Computed values

compound & space group & functional & result \\
\hline
CuIr5Zn6 & Cmmm, no. 65 & r2SCAN & unit cell volume 321.4 Å³; number of atoms in the cell 24 \\
AgRb2Se4V & Fddd, no. 70 & r²SCAN+rVV10 & unit cell volume 1928 Å³; number of atoms in the cell 64; volume per atom 30.12 Å³ \\
Co2F3O & C2/m, no. 12 & r²SCAN+U & unit cell volume 527.0 Å³; number of atoms in the cell 48 \\
GaIr2Ti & Fm-3m, no. 225 & MS0 & unit cell volume (16 atoms) 227.1 Å³ \\
Mn2O6Sb & P4_2/mnm, no. 136 & r2SCAN & unit cell volume (Z = 2) 187.2 Å³; volume per atom 10.40 Å³ \\
Cu2O & P4_2/mnm, no. 136 & PBEsol & unit cell volume 66.12 Å³; number of atoms in the cell 6; volume per atom 11.02 Å³ \\
NbTeSeI2 & P-1 & r²SCAN+rVV10 & unit cell volume 320.8 Å³; number of formula units Z 2 \\
AgAu4Sn & F-43m, no. 216 & optB86b-vdW & unit cell volume 473.5 Å³; number of formula units Z 4 \\